When In3P2As (P3m1) is calculated with DFT-PBE, the conventional cell volume is 166.7 Å³ and the number of formula units Z is 1.